Simulation summary

PbSCl (C2/m, monoclinic) by r2SCAN+rVV10 => unit cell volume (12 atoms) 332.4 Å³
MnFe2Pt (P4/mmm) by r²SCAN => unit cell volume (4 atoms) 55.08 Å³, volume per atom 13.77 Å³
V<sub>2</sub>Os<sub>7</sub>C (vanadium osmium carbide) (P6<sub>3</sub>/mmc, hexagonal) by r²SCAN => unit cell volume (20 atoms) 258.6 Å³
Hf3Co4Ge4 (Immm) by r²SCAN => unit cell volume 317.5 Å³, number of atoms in the cell 22
HfSi2 (P6222) by PBEsol => unit cell volume (Z = 3) 141.9 Å³
CS<sub>2</sub> (Cmce, orthorhombic) by r2SCAN+D3(BJ) => unit cell volume 306.5 Å³, number of atoms in the cell 12
SrSnBi2 (P4/mmm) by r²SCAN => unit cell volume 124.8 Å³, number of formula units Z 1, volume per atom 31.20 Å³
Ni6As (P4/mmm) by r²SCAN => unit cell volume (7 atoms) 81.83 Å³
Nb<sub>2</sub>S<sub>3</sub>Se (P3m1, trigonal) by rev-vdW-DF2 => unit cell volume 120.3 Å³, number of formula units Z 1, volume per atom 20.05 Å³
NiCuZn<sub>2</sub>Se<sub>4</sub> (nickel copper zinc selenide) (I-42m, tetragonal) by LDA => unit cell volume (Z = 2) 319.9 Å³
MgRuGa intermetallic (Amm2, orthorhombic) by r²SCAN => unit cell volume (Z = 4) 177.3 Å³
Hf2Zr2CN3 (P4mm) by revTPSS => unit cell volume 95.89 Å³, number of atoms in the cell 8